Simulation summary

[LDA] Tc in P-3m1, #164: theoretical band gap = 0.0 eV [measured: Tc (phase not stated): band gap = 0 eV (metallic, no gap)]
[r²SCAN+rVV10] Fe2SeS in P4mm, #99: magnetic moment = 0.0 Bohr magnetons per atom
[PBEsol with the coupling to phonons] Ti2NbGa in Cmcm, #63: electronic specific heat coefficient γ = 10.89 mJ/(mol K²)
[PET-OMat-S+D3(BJ) (machine-learned potential)] YScIn2N4 in R3m, #160: average volume per atom = 13 Å^3/atom
[PBEsol] LaPt2Be2C in I4/mmm, #139: magnetic moment = 0.0 Bohr magnetons per atom
[PBE] KBrO3 in R3m: theoretical direct gap E_g,dir = 3.577 eV
[r2SCAN] rock-salt ZrN in Fm-3m, -0.75% biaxial strain in the (001) plane: near-Fermi-level density of states (DOS, window half-width ≈ 0.2 eV) = 0.320 states/eV per atom, Fermi velocity averaged over the Fermi surface = 10.51 10⁵ m/s, E(ε) − E(0) = 2.829 meV/atom, average in-plane normal stress (+ tensile, − compressive) = -4.910 GPa
[EAM (force field)] TiTaCu2 in P-6m2, #187: elastic stiffness c11 = 99.30 GPa, elastic stiffness c12 = 173.6 GPa, elastic stiffness c13 = 55.13 GPa, elastic stiffness c33 = 205.8 GPa, elastic stiffness c44 = 31.77 GPa
[PET-OMAD-S (machine-learned potential)] GaAl3As4 in P-43m, #215: compression modulus = 66 GPa
[PBE] V2MoB4 in Immm, #71: magnetic moment = 0.0 Bohr magnetons per atom
[PBE] InAl5N6 in R3, #146: theoretical direct gap E_g,dir = 2.829 eV
[PBEsol] marcasite-type RuP2: Voigt–Reuss–Hill shear modulus = 147.7 GPa, Hill Young's modulus E_H = 358.4 GPa, Poisson's ratio (Voigt–Reuss–Hill average) = 0.213, longitudinal wave velocity of the polycrystalline aggregate = 8.010 km s⁻¹, aggregate shear-wave velocity V_S = 4.835 km s⁻¹
[r2SCAN] Sc4FeOsTl2 in P4/mmm, #123, non-spin-polarized: D_calc = 8.94 g cm⁻³, cohesive energy E_c = 4.44 eV per atom, density of states at the Fermi level = 0.335 per eV per atom
[r2SCAN] C15 LaAl2: average volume per atom = 22 Å^3/atom
[LDA] perovskite KZnF3: lowest optical-branch frequency at the BZ center (negative for an imaginary mode) = 128.9 cm-1
[PBEsol] Nb2TaC3 in P-3m1, #164: lowest optical-branch frequency at the BZ center (negative for an imaginary mode) = 124.7 cm-1, basal-plane ρ_e-ph at 300 K = 19.08 μΩ·cm, phonon resistivity ρ_ph parallel to c at T = 300 K = 19.25 μΩ·cm, electron-phonon coupling constant λ = 0.767, electron mean free path (EMFP) at 300 K = 4.234 nm
[r2SCAN] IrGe in P63/mmc, #194: D_calc = 13.60 g cm⁻³, formation energy with respect to competing phases = 59 meV/atom, cohesive energy E_c = 5.78 eV per atom, density of states at the Fermi level = 0.34 per eV per atom
[HSE06] GaSe in C2/m: theoretical minimum vertical gap between the valence and conduction bands = 2.55 eV [measured: GaSe (ε, P-6m2): smallest direct gap = 2.13 eV (single crystal, 4.2 K, magneto-optical absorption)]
[PBE] BaPd in P63/mmc, (10-12) surface: surface energy σ = 0.5 J m⁻²
[PBE] Sc2MgZn2 in P4/mbm, #127: D_calc = 4.08 g cm⁻³, formation energy with respect to competing phases = 17 meV/atom, cohesive energy E_c = 2.68 eV per atom, density of states at the Fermi level = 0.70 per eV per atom
[r²SCAN+rVV10] PbFeSb2Te5 in P42/m, #84: highest magnetic moment on any atom = 3.33 μ_B, magnetic polarization J = 0.00 T, abs(P(E_F)) = 0.0 %, energy change from FM to the most stable non-FM ordering = -63 meV per magnetic atom
[r2SCAN] Li2SrEuBi2 in P-3m1, #164: D_calc = 6.43 g cm⁻³, formation energy with respect to competing phases = 13 meV/atom, cohesive energy E_c = 2.92 eV per atom
[r²SCAN+rVV10] CsBr2F in P-6m2, #187: magnetic moment = 0.0 Bohr magnetons per atom
[r2SCAN] NiP2 in R-3, #148: formation energy from the elements = -0.2 eV per atom [measured: NiP2 (C2/c): formation enthalpy = -30.9 kcal/mol (298 K)]
[r2SCAN] CsTaWO6 in Ima2, #46: average volume per atom = 16 Å^3/atom
[r2SCAN] Rb4CdO3 in Cc, #9: formation energy from the elements = -1.2 eV per atom
[r2SCAN] W7Ta in P-4m2, #115: lowest optical-branch frequency at the BZ center (negative for an imaginary mode) = 102.9 cm-1
[Stillinger-Weber (force field)] HgCd2S2Se in P3m1: lowest optical-branch frequency at the BZ center (negative for an imaginary mode) = 57.68 cm-1
[r2SCAN] CuAl in P-6m2, #187: D_calc = 5.66 g cm⁻³, formation energy with respect to competing phases = 101 meV/atom, cohesive energy E_c = 3.88 eV per atom, density of states at the Fermi level = 0.21 per eV per atom [measured: CuAl (body-centered orthorhombic): density = 5.13 g/cm³]
[PET-OMAD-S (machine-learned potential)] rock salt AgBr in Fm-3m, #225: Voigt–Reuss–Hill shear modulus = 9.37 GPa, Hill Young's modulus E_H = 26.48 GPa, elastic stiffness c11 = 74.34 GPa, elastic stiffness c12 = 38.93 GPa, elastic stiffness c44 = 5.94 GPa, maximum zone-centre vibrational frequency of the computational cell = 134.5 cm-1 [measured: shear modulus = 8.8 GPa, Young's modulus = 25.3 GPa, C11 = 56.1 GPa (NaCl type, single crystal, 300 K), C12 = 32.8 GPa (cubic, single crystal, 298 K), C44 = 7.2 GPa (single crystal, 293 K, ultrasonic)]
[r2SCAN] CeIr2 in Fd-3m, #227: D_calc = 15.97 g cm⁻³, formation energy with respect to competing phases = -96 meV/atom, cohesive energy E_c = 6.90 eV per atom
[PBEsol] Ca3Ga3Sn2GeH3 in R3, #146: D_calc = 4.750 g cm⁻³, mean nearest-neighbor separation = 2.112 Å, unit cell dimension a = 7.371 Å, lattice parameter c = 14.32 Å, average distance between Ge and its 3 nearest neighbours = 2.460 Å, average distance between Sn and its 3 nearest neighbours = 2.630 Å